Computed values

Q: What does r2SCAN+rVV10 give for cubic ScPt(110) grown on cubic beryllium selenide (110) (remark: this method failed a lab check: work of separation)?
A: The work of separation is 0.915 J/m².

Task: estimate the r²SCAN result for the lanthanum rhodium hydride LaRhH4 [No. 71].
Answer: field gradient Vzz (H) 0.92 ×10²¹ V/m², field gradient's asymmetry (H) 0.10, quadrupole coupling size (H) 0.064 MHz and highest NQR line (H) 0.049 MHz

Q: What does r2SCAN+rVV10 give for Pnma CaZrO3(010) on monolayer WSe2 (remark: an idealized interface; this method failed its lab check)?
A: The inverse interface capacitance with frozen ions is 6.2 m²/F and the added equivalent oxide thickness with frozen ions is 2.1 Å.

Q: What does r²SCAN give for intermetallic Sr4Pd3Ag [No. 25]?
A: The field gradient Vzz (Ag) is 8.36 ×10²¹ V/m² and the field gradient's asymmetry (Ag) is 0.36.

Task: estimate the r2SCAN+rVV10 result for the lithium mercury protactinium chloride LiHgPaCl6 [No. 163].
Answer: electron density of states mass 37 m_e, effective density of conduction states at 300 K 5.7e+21 per cm³, distance to the next conduction band 0.00 eV, hole mass 11 m_e, hole density of states mass 9.6 m_e and effective density of valence states at 300 K 7.5e+20 per cm³

Q: What does r²SCAN give for Sr2PtTiO6 [I4/m]?
A: The gap slope with pressure is 15.9 meV/GPa, the theoretical gap slope with log volume is -2.98 eV, the theoretical least direct gap slope with log volume is -3.01 eV and the hydrostatic bulk modulus is 188 GPa.

Q: What does r²SCAN give for intermetallic Cr3Ni2Rh6 [No. 2]?
A: The states at the Fermi level per eV per atom of its element (Cr 3d) is 0.83, the states at the Fermi level per eV per atom of its element (Ni 3d) is 1.04 and the states at the Fermi level per eV per atom of its element (Rh 4d) is 0.94.

Q: What does r²SCAN give for intermetallic LaMgNi [No. 189]?
A: The formation energy is -0.22 eV/atom.